DFT results

With PET-OMAD-S+D3(BJ) (machine-learned potential), we obtain for MgZn2S2Se (space group P3m1) a unit cell volume of 124.2 Å³ and a number of atoms in the cell of 6.
With r²SCAN, we obtain for CsHfO(AsO4) (space group Pna2_1) a cell volume V (Z = 8) of 1096 Å³.
With MACE-MPA-0 (machine-learned potential), we obtain for In2Al2NAs3 (space group Pmm2) a cell volume (8 atoms) of 178.2 Å³.
Calculations on Pb2Cd6Se4Te3S (space group Fmm2) with r²SCAN yield a unit-cell volume (64 atoms) of 2123 Å³.
With r²SCAN, we obtain for WPt3 (space group I4/mmm) a unit-cell volume (Z = 2) of 121.5 Å³ and a volume per atom of 15.19 Å³.
Calculations on BaMgTi2O6 (space group R3m) with GGA-PBEsol yield a unit-cell volume (hexagonal axes) of 368.5 Å³ and a number of formula units Z of 3.
Calculations on Ru4GeSi3 (space group R3) with PET-OMat-S (machine-learned potential) yield a cell volume (hexagonal axes) of 326.7 Å³ and a number of formula units Z of 3.
With GGA-PBEsol, we obtain for Ge2STe (space group P2_1/m) a volume of the unit cell of 181.2 Å³ and a number of formula units Z of 2.
Calculations on Zn6SnO8 (space group Fm-3m) with r²SCAN yield a volume of the unit cell of 643.6 Å³ and a number of formula units Z of 4.
Calculations on LiYbS2 (space group R-3m) with HSEsol yield a unit cell volume (hexagonal axes) of 225.5 Å³, a number of formula units Z of 3 and a volume per atom of 18.80 Å³.
With r2SCAN+rVV10, we obtain for Zn2NiSi (space group P6_3/mmc) a cell volume V of 103.8 Å³, a number of formula units Z of 2 and a volume per atom of 12.98 Å³.
With PET-OMat-S (machine-learned potential), we obtain for Y3Tl (space group Pm-3m) a unit-cell volume of 116.0 Å³ and a number of formula units Z of 1.
With r2SCAN+rVV10, we obtain for HgIn2Se2 (space group P-3m1) a cell volume V (Z = 2) of 301.9 Å³.
Calculations on SrMgIn4Pd2 (space group Immm) with r2SCAN+SOC yield a volume of the unit cell of 369.3 Å³ and a number of formula units Z of 2.
With r²SCAN, we obtain for V3Fe8Al (space group P3m1) a conventional cell volume of 152.4 Å³ and a number of formula units Z of 1.
With r²SCAN, we obtain for Li4Am(BO3)2 (space group P4_2/mnm) a cell volume (Z = 2) of 275.9 Å³.
Calculations on PbWO5 (space group Pm) with MACE-MPA-0 (machine-learned potential) yield a volume of the unit cell (14 atoms) of 202.6 Å³.
With r²SCAN, we obtain for SrCaSc2O5 (space group C2/m) a cell volume V of 464.4 Å³ and a number of formula units Z of 4.
Calculations on Ti2Co3NiSi4 (space group C222) with HSE yield a conventional cell volume of 248.1 Å³ and a number of atoms in the cell of 20.
Calculations on Ra2VS4 (space group P2_1/m) with r2SCAN+rVV10 yield a volume of the conventional unit cell of 399.1 Å³ and a number of atoms in the cell of 14.
With GGA-PBEsol, we obtain for CoRhNi6Cu6 (space group Pm) a volume of the conventional unit cell of 155.6 Å³, a number of formula units Z of 1 and a volume per atom of 11.12 Å³.
With GGA-PBE, we obtain for ZrVCo2Si2 (space group Pmn21) a unit cell volume of 161.5 Å³, a number of atoms in the cell of 12 and a volume per atom of 13.46 Å³.
Calculations on H2SiMoO6 (space group R-3) with r²SCAN yield a unit cell volume (hexagonal axes, 30 atoms) of 224.5 Å³.
Calculations on NdFeGe2 (space group P-1) with r²SCAN yield a conventional cell volume of 155.0 Å³ and a number of formula units Z of 2.
With GGA-PBEsol, we obtain for NaLaHf2O6 (space group R3) a unit cell volume (hexagonal axes) of 392.7 Å³, a number of atoms in the cell of 30 and a volume per atom of 13.09 Å³.
With rev-vdW-DF2, we obtain for Sn3GeO4 (space group Cm) (remark: doubtful: the cell's symmetry or starting geometry may have kept it from a lower structure) a volume of the unit cell of 274.5 Å³ and a number of formula units Z of 2.
With GGA-PBEsol, we obtain for YScIn2N4 (space group P4/mmm) a cell volume of 102.1 Å³ and a number of formula units Z of 1.
Calculations on La2NiZn7 (space group P-4m2) with r²SCAN yield a unit cell volume of 187.9 Å³ and a number of atoms in the cell of 10.
With r²SCAN, we obtain for PrRuSi (space group P4/nmm) a cell volume of 126.2 Å³ and a number of atoms in the cell of 6.
Calculations on NaAgPbSnCl6 (space group R3) with DFT-LDA yield a unit cell volume (hexagonal axes) of 769.1 Å³, a number of atoms in the cell of 30 and a volume per atom of 25.64 Å³.
With r²SCAN, we obtain for Ta2AsPO10 (space group C2) a cell volume V of 366.4 Å³ and a number of formula units Z of 2.
With GGA-PBEsol, we obtain for Ti12Ir3Si (space group Fm-3) a unit-cell volume (64 atoms) of 971.5 Å³ and a volume per atom of 15.18 Å³.